Simulation summary

| formula | symmetry | case | functional | remark | result |
|---|---|---|---|---|---|
| orthorhombic TaVCr | Imma, orthorhombic | - | r²SCAN | - | N(EF) with SOC 0.45 per eV per atom; E_coh with spin-orbit coupling 5.32 eV atom⁻¹ |
| triclinic In8GaSi | P1, triclinic | - | HSE | - | V/N 25.0 Å³ per atom |
| tetragonal SrRhGe3 | I4mm, tetragonal | - | r²SCAN | - | Sr c-axis RMS displacement at 298 K 0.090 Å; Sr RMS displacement ⊥ c at 298 K 0.093 Å; Rh c-axis RMS displacement at 298 K 0.074 Å; Rh RMS displacement ⊥ c at 298 K 0.077 Å; Ge c-axis RMS displacement at 298 K 0.086 Å; Ge RMS displacement ⊥ c at 298 K 0.096 Å |
| L12 VPd3 | - | - | HSE | - | mean density of states in a window of roughly ±0.4 eV centred on EF 0.790 states/eV per atom; DOS spin polarization near EF 31.40 %; largest single-site spin moment (m_max) 2.229 Bohr magnetons |
| rhombohedral YTiP2 | R-3m, rhombohedral | - | r²SCAN | - | reflectivity at 450 nm 43 %; reflectivity at 550 nm 39 %; reflectivity at 633 nm 40 %; reflectivity at 650 nm 40 % |
| Mg3N2 | R-3c | (01-12) surface | r²SCAN | - | VBM depth below vacuum 4.38 eV |
| ScAlN2 | P-4m2 | -1% biaxial strain in the (001) plane | LC-ωPBE | - | computed band gap 8.54 eV |
| trigonal Rb2Pb2Si2O7 | P-3m1, trigonal | - | r²SCAN | - | me* in the ab plane 0.45 m₀; c-axis electron effective mass 1.4 m₀ |
| Ga4SnSb2Se | I-42m | Sb vacancy, in the growth that favours it most | r2SCAN+rVV10 with HSE06 band edges | - | formation energy in the +1 charge state with the Fermi level at the valence band maximum 2.27 eV; formation energy in the 0 charge state with the Fermi level at the valence band maximum 2.23 eV; formation energy in the -1 charge state with the Fermi level at the valence band maximum 2.25 eV; formation energy in the -2 charge state with the Fermi level at the valence band maximum 2.86 eV; formation energy in the -3 charge state with the Fermi level at the valence band maximum 3.52 eV |
| tetragonal Ir4Cu3Al | I4/mmm, tetragonal | - | LAK | doubtful: it includes the strain energy of another functional's geometry | ΔEf -0.08 eV atom⁻¹ |
| triclinic CuCdBe2AlTe5 | P1, triclinic | - | r2SCAN+rVV10 | - | B0 55 GPa |
| rhombohedral MgB2GeO6 | R-3, rhombohedral | - | LDA | doubtful: it includes the strain energy of another functional's geometry | ΔEf -2.64 eV atom⁻¹ |
| hexagonal La3BeVS7 | P63, hexagonal | T = 600 K | r²SCAN | - | 50% thermal conductivity accumulation frequency at 100 nm grain size 41 cm^-1; 90% thermal conductivity accumulation frequency at 100 nm grain size 170 cm^-1 |
| SrAcON | P4/mmm | - | r²SCAN | - | N(EF) with SOC 0.009 per eV per atom |
| orthorhombic YNiGe2 | Cmcm, orthorhombic | - | r²SCAN | - | mass density 6.91 g/cc; E_hull (compound itself excluded from the hull) -16 meV/atom; cohesive energy per atom 4.87 eV atom⁻¹; density of states at the Fermi level 0.39 per eV per atom |
| rhombohedral barium hexafluoropalladate | R-3m, rhombohedral | - | r2SCAN shifted to the HSE06 gap | - | refractive index in the long-wavelength limit 1.71; high-frequency dielectric constant 2.93; n at 589 nm 1.74; birefringence in the long-wavelength limit 0.057; optical anisotropy Δn (589 nm) 0.061; Abbe's number 33 |
| Sc5InSi2 | I4/mcm | - | r²SCAN | - | Sc 3d PDOS at EF (states/eV/Sc atom) 0.91; In 5s PDOS at EF (states/eV/In atom) 0.008; In 5p PDOS at EF (states/eV/In atom) 0.099; Si 3p PDOS at EF (states/eV/Si atom) 0.10 |
| orthorhombic LaSb3O9 | Cmcm, orthorhombic | T = 600 K | r²SCAN | - | 50% thermal conductivity accumulation frequency at 100 nm grain size 82 cm^-1; 90% thermal conductivity accumulation frequency at 100 nm grain size 288 cm^-1 |
| hexagonal SrAs | P-62m, hexagonal | (10-11) facet, terminated by a half-occupied layer of Sr over As, from the bulk band edges | HSE | - | VBM depth below vacuum 2.93 eV |
| monoclinic Al2B4As3PSb2 | Cm, monoclinic | under uniaxial strain of -1.5% in the [010] direction | r²SCAN | - | harmonic mean of the directional hole effective masses 0.259 m₀; E(ε) − E(0) 2.417 meV/atom; tension-positive uniaxial stress -2.921 GPa |
| rhombohedral AuSiAs | R3m, rhombohedral | +3% [11-20] uniaxial strain, lateral dimensions fixed | GGA-PBEsol | without LO-TO splitting | maximum zone-center phonon frequency (no LO-TO splitting) 474 cm^-1 |
| monoclinic Ba3Cu4Al2 | C2/m, monoclinic | - | r²SCAN | - | average volume of barium atoms by Bader partitioning 31.0 Å^3; average volume of copper atoms by Bader partitioning 25.6 Å^3; average volume of aluminum atoms by Bader partitioning 19.8 Å^3 |
| Ca2CdP2 | Cmc21 | - | r²SCAN | - | main Raman peak position 286 cm^-1; strongest Raman peak area as % of total spectral area 17; absolute Raman scattering efficiency of the strongest line 450 ×10⁻⁹ per cm per sr; Raman efficiency (total) 2600 ×10⁻⁹ per cm per sr; mean ε∞ 8.31 |
| hexagonal Y3CrGa3Ge2 | P-62m, hexagonal | - | r²SCAN | metallic, and in good metals electrons carry most of the heat | bulk-to-shear modulus ratio 1.41; longitudinal wave speed cL 5.09 km s⁻¹; transverse sound velocity 3.08 km s⁻¹; mean sound velocity vm 3.40 km s⁻¹; Debye temperature (ΘD) 373 K; amorphous limit of the lattice thermal conductivity 0.85 W m⁻¹ K⁻¹ |
| tetragonal AuIn2AsTe2 | I-4m2, tetragonal | - | BEEF-vdW | - | frequency of the lowest Γ-point optical mode (negative values denote imaginary frequencies) 11.04 cm^-1 |
| La3CuAl3Ge2 | P-62m | - | HISS+SOC | - | V/N 22.6 Å³ per atom |
| rhombohedral Ca3LaPt8 | R3m, rhombohedral | - | r²SCAN | - | bare Drude plasma energy 4.18 eV; LSPR quality factor −ε′/ε″ (λ = 633 nm) 0.18; solar absorptance at zero transmittance 39 %; VLT (10 nm film) 26 %; hyperbolic spectral bandwidth Δ(ħω) 0.00 eV; average imaginary part of the interband relative permittivity (800–2500 nm) 32 |
| trigonal NaTlHfF6 | P-31c, trigonal | - | r²SCAN | - | Hf–F nearest-neighbor distance 2.01 Å; Na–F nearest-neighbor distance 2.30 Å; Tl–F nearest-neighbor distance 2.81 Å |
| monoclinic NbPd2Au2 | C2/m, monoclinic | - | r²SCAN | - | abs. cross section per particle volume (small sphere in water, 400–700 nm) 8.6 μm²/μm³; abs. cross section per particle volume (small sphere in water, 700–1350 nm) 3.2 μm²/μm³ |
| tetragonal CuMgRhF6 | P42nm, tetragonal | - | r²SCAN | - | avg. on-site spring constant k of Cu 101 N/m; avg. on-site spring constant k of Mg 155 N/m; avg. on-site spring constant k of Rh 484 N/m; avg. on-site spring constant k of F 112 N/m |
| GaAtBr | P1 | - | r2SCAN shifted to the HSE06 gap with spin–orbit coupling | - | refractive index at 589 nm for light polarized at 39° to b 2.39; n(589 nm) at 37° from c 2.66; index of refraction at 589 nm along a principal axis tilted 29° from a 2.71 |
| β1-K2ThF6 | - | - | r²SCAN | - | main Raman peak position 446 cm^-1; strongest Raman peak area as % of total spectral area 34; absolute Raman scattering efficiency of the strongest line 17 ×10⁻⁹ per cm per sr; Raman efficiency (total) 49 ×10⁻⁹ per cm per sr; mean ε∞ 2.26 |